Computed values

TiWP2 [P-3m1] was studied in HSE, where its conventional cell volume equals 57.72 Å³ and its number of atoms in the cell equals 4. Within rev-vdW-DF2, HfSeTe [P3m1] is found to have a conventional cell volume (3 atoms) of 82.20 Å³ and a volume per atom of 27.40 Å³.